| Crystal | Functional | Result |
|---|---|---|
| wurtzite BeO | r²SCAN+rVV10 | unit cell volume (4 atoms) 27.28 Å³ |
| L12 Pt3Lu | PBEsol | volume of the conventional unit cell 65.13 Å³; number of formula units Z 1 |